First-principles data

| Formula | Space group | Case | Method | Remark | Result |
|---|---|---|---|---|---|
| K3PmCl6 | P21/c, #14 | - | r2SCAN+rVV10 | - | hole effective mass m_h* normal to the (001) plane 8.5 m₀; effective hole mass parallel to b 37 m₀; a-axis hole mass m_h,a 38 m₀ |
| Ga2TeS | P63mc, #186 | two-dimensional structure, 4 layers | HISS+SOC | doubtful | surface electron affinity χ 3.46 eV |